DFT results

Bi2NaSb3O11 [Pn-3] / r²SCAN / total magnetic moment per formula unit: 0.00 μB
RuCr3Mn4 [Pmmm] / PBEsol (remark: doubtful; another spin order may be lower) / magnetic moment: 1.99 μB/formula unit
Re2LuC2 [Cmcm] / r²SCAN / net magnetic moment: 0.00 μB per formula unit
Mn3RbO6 [C2/m] / r2SCAN+U / net moment per formula unit: 0.00 μB